Simulation summary

formula & space group & functional & remark & result \\
\hline
ZrTaRu & I4mm, No. 107 & DFT (PBEsol) & - & unit cell volume 103.7 Å³; number of atoms in the cell 6 \\
SrRu$_2$SiP & I4mm, No. 107 & r2SCAN+D3(BJ)-ATM & - & cell volume (Z = 2) 176.9 Å³ \\
TiMoSi4 & C2/m & r2SCAN meta-GGA & - & unit cell volume 339.7 Å³; number of formula units Z 4 \\
tetragonal lead tellurite & - & r2SCAN meta-GGA & - & volume of the conventional unit cell (Z = 4) 345.2 Å³ \\
AgSc4Zr & P4/mmm & optB88-vdW & - & conventional cell volume 134.7 Å³; number of atoms in the cell 6 \\
SnO$_2$ (tin dioxide) & Pnma, No. 62 & r2SCAN+rVV10 & - & conventional cell volume 299.3 Å³; number of atoms in the cell 24; volume per atom 12.47 Å³ \\
LiCuF$_4$ & Cmc2$_1$, No. 36 & r2SCAN meta-GGA & - & cell volume V 275.3 Å³; number of formula units Z 4 \\
HfZrSn$_2$O$_8$ & Pmmm, No. 47 & r2SCAN meta-GGA & - & unit cell volume 149.1 Å³; number of formula units Z 1 \\
Sc3FeO6 & Cmc21 & DFT (PBEsol) & not the ground state & unit-cell volume (40 atoms) 437.3 Å³; volume per atom 10.93 Å³ \\
AgScSe2 & P3m1 & PET-OMAD-S+D3(BJ) (machine-learned potential) & - & unit cell volume 88.09 Å³; number of atoms in the cell 4 \\
MgGeTeO6 & P312 & r2SCAN meta-GGA & - & conventional cell volume (Z = 1) 96.90 Å³ \\
LaBiV2O8 & I-4 & r2SCAN meta-GGA & - & cell volume (Z = 2) 313.9 Å³ \\
V3WAl & P-1 & r2SCAN meta-GGA & - & cell volume V 283.8 Å³; number of formula units Z 4; volume per atom 14.19 Å³ \\
Al$_4$B$_2$N$_2$As$_3$P & P1, No. 1 & WC & - & unit-cell volume (Z = 1) 178.4 Å³ \\
BeCo2O4 & Fd-3m & r2SCAN+U & - & unit cell volume (Z = 8) 452.5 Å³ \\
TaReS4 & P-6m2 & rVV10 & - & cell volume (6 atoms) 115.4 Å³ \\
RhZr2 & I4/mcm & PET-OMAD-S (machine-learned potential) & - & unit cell volume 229.8 Å³; number of atoms in the cell 12; volume per atom 19.15 Å³ \\
GeTe (germanium telluride) & R$\bar{3}$m, No. 166 & r2SCAN+rVV10 & - & unit cell volume (hexagonal axes) 701.0 Å³; number of formula units Z 12; volume per atom 29.21 Å³ \\
Sr$_2$Al$_2$SiO$_7$ & P2$_1$, No. 4 & r2SCAN meta-GGA & - & unit cell volume (24 atoms) 323.8 Å³ \\
Ni$_7$Ga$_2$O$_{10}$ & Cm, No. 8 & r2SCAN+U & - & cell volume V 1452 Å³; number of formula units Z 8 \\
MnCoPd$_2$ & Pmmm, No. 47 & DFT (PBE) & - & volume of the unit cell 56.36 Å³; number of atoms in the cell 4; volume per atom 14.09 Å³ \\
W$_4$GaC$_2$As & P$\bar{6}$m2, No. 187 & DFT (PBEsol) & - & unit cell volume (8 atoms) 105.4 Å³ \\
Ca2PtNiN & P4/mmm & r2SCAN meta-GGA & - & unit cell volume 86.45 Å³; number of atoms in the cell 5 \\
CrSnO$_4$ & I$\bar{4}$m2, No. 119 & DFT (PBEsol) & - & cell volume V (Z = 2) 145.3 Å³ \\